Zr6CoSn2 (#189) was studied in r2SCAN, where its single-crystal elastic constant C11 equals 191 GPa, its single-crystal elastic constant C12 equals 69.9 GPa, its single-crystal elastic constant C13 equals 89.7 GPa, its single-crystal elastic constant C33 equals 162 GPa and its single-crystal elastic constant C44 equals 75.1 GPa. Within r²SCAN+U, NiPtGeO6 (#163) is found to have a magnetization of 0.51 T and a DOS spin polarization at E_F of -100 %.